Simulation summary

According to r2SCAN, LaSc$_{2}$S$_{3}$ (P-3m1) has an occupied S 3p band centre relative to E$_{F}$ of -5.21 eV.